DFT results

SnRu$_2$Mg (space group Fm$\bar{3}$m, #225) / DFT (r2SCAN) / energy span of the magnon dispersion: 237 meV
Cr$_3$Al$_2$CoS$_8$ (space group R3m, #160) / DFT (r2SCAN) / energy span of the magnon dispersion: 90 meV / largest spin-wave velocity: 9.2 km s⁻¹
V$_6$BaSe$_8$ (space group R$\bar{3}$, #148) / DFT (r2SCAN) (remark: With all its spins parallel, the crystal lies 142 meV per spin above this order in r2SCAN, which is far more than in the model. So its spins don't follow the model, and none of these values can be relied on) / energy span of the magnon dispersion: 194 meV
AlZnCo$_2$ (space group Fm$\bar{3}$m, #225) / DFT (r2SCAN) (remark: The state that began with all its spins parallel has lost its moments, and lies 17 meV per spin above this order in r2SCAN, which is far less than parallel spins do in the model. So its spins don't follow the model, and none of these values can be relied on) / energy span of the magnon dispersion: 255 meV
Al$_9$Fe$_2$Sr (space group P6/mmm, #191) / DFT (r2SCAN) / energy span of the magnon dispersion: 280 meV